Formula & Space group & Method & Result \\
\hline
monoclinic CsGa2P5O16 & Pc & r2SCAN meta-GGA & electrons per atom (filled shells, Cs 5p) 6.0; band centre from the valence band top (filled shells, Cs 5p) -5.40 eV; electrons per atom (filled shells, Ga 4s) 0.5; band centre from the valence band top (filled shells, Ga 4s) -7.57 eV; electrons per atom (filled shells, Ga 4p) 0.8; band centre from the valence band top (filled shells, Ga 4p) -5.38 eV \\
tetragonal La2TiPt3Si4 & P-4m2 & r2SCAN meta-GGA & electrons per atom (filled shells, Pt 5d) 8.9; band centre from the Fermi level (filled shells, Pt 5d) -4.17 eV; electrons per atom (filled shells, Si 3p) 2.9; band centre from the Fermi level (filled shells, Si 3p) -3.42 eV \\
trigonal YZr3Zn8 & P3m1 & r2SCAN meta-GGA & electrons per atom (filled shells, Y 4d) 2.8; band centre from the Fermi level (filled shells, Y 4d) -1.78 eV; electrons per atom (filled shells, Zr 4d) 3.5; band centre from the Fermi level (filled shells, Zr 4d) -1.48 eV; electrons per atom (filled shells, Zn 3d) 9.9; band centre from the Fermi level (filled shells, Zn 3d) -7.29 eV \\
cubic Ba2PdPoO6 & Fm-3m & r2SCAN meta-GGA & electrons per atom (filled shells, Ba 5p) 5.9; band centre from the valence band top (filled shells, Ba 5p) -11.72 eV; electrons per atom (filled shells, Pd 4d) 7.9; band centre from the valence band top (filled shells, Pd 4d) -3.79 eV; electrons per atom (filled shells, Po 6p) 1.5; band centre from the valence band top (filled shells, Po 6p) -5.91 eV \\